First-principles data

Crystal & Space group & System & Method & Remark & Result \\
\hline
In2Ga3BAs6 & Pmm2 & - & DFT (r2SCAN) & - & m$_h$* (harmonic average over directions) 0.095 m0 \\
C$_2$H$_6$Zn & P2$_1$/c & at 4 GPa & HSE12 & doubtful & m$_h$* (harmonic average over directions) 1.557 m0 \\
Al$_3$GaInN$_5$ & R3m & - & DFT (LDA) & - & m$_h$* (harmonic average over directions) 0.683 m0 \\
brownmillerite In$_2$O$_5$Sr$_2$ & - & -1% uniaxial strain along [010] & DFT (r2SCAN) & doubtful & m$_h$* (harmonic average over directions) 0.733 m0 \\
N$_2$O & Pnma & - & GAM & doubtful & m$_h$* (harmonic average over directions) 4.261 m0 \\
C$_{18}$H$_{16}$N$_2$O$_4$ & P$\bar{1}$ & -3% biaxial strain in the (100) plane & r²SCAN+D3(BJ) & doubtful & m$_h$* (harmonic average over directions) 4.265 m0 \\
BeS$_2$Te$_2$Zn$_3$ & Amm2 & - & DFT (PBEsol) & - & m$_h$* (harmonic average over directions) 0.303 m0; Voigt–Reuss–Hill shear modulus 31.20 GPa; VRH-averaged elastic modulus E 80.49 GPa; highest phonon frequency at q = 0 for the cell used in the calculation 460.6 cm-1; ν$_{VRH}$ 0.290; v$_L$ (polycrystal) 4.606 km s⁻¹ \\
CdS$_5$SeZn$_5$ & P3m1 & - & vdW-DF3-opt2 & - & m$_h$* (harmonic average over directions) 0.400 m0 \\
AlHgInTe$_4$ & I$\bar{4}$ & - & HLE17 & - & m$_h$* (harmonic average over directions) 0.319 m0 \\
Al$_2$Po$_4$Sr & I422 & - & rev-vdW-DF2 & - & m$_h$* (harmonic average over directions) 0.204 m0 \\
CaGdPTe & R3m & - & DFT (r2SCAN) & - & m$_h$* (harmonic average over directions) 0.266 m0; Voigt–Reuss–Hill shear modulus 39.28 GPa; VRH-averaged elastic modulus E 96.09 GPa; C11 111.0 GPa; C12 29.29 GPa; C13 35.30 GPa \\
Sr2TlInCl2Br4 & Pm & - & WC & - & m$_h$* (harmonic average over directions) 2.140 m0 \\
FrLuS$_2$ & P6$_3$/mmc & - & DFT (PBEsol) & - & m$_h$* (harmonic average over directions) 0.512 m0; Voigt–Reuss–Hill shear modulus 28.80 GPa; VRH-averaged elastic modulus E 71.88 GPa; C11 84.21 GPa; C12 27.32 GPa \\
Ag$_3$Br$_3$INa & Cm & - & r²SCAN+D3(BJ)-ATM & - & m$_h$* (harmonic average over directions) 0.833 m0 \\
La$_6$O$_{12}$U & R$\bar{3}$ & +1.5% biaxial strain in the (0001) plane, other dimensions held & DFT (r2SCAN) & doubtful: two programs disagree under PBEsol & m$_h$* (harmonic average over directions) 3.460 m0 \\
Cl$_5$HSi$_2$ & P2$_1$/c & +3.6% uniaxial strain along [001], other dimensions held & r²SCAN+D3(BJ) & - & m$_h$* (harmonic average over directions) 2.979 m0 \\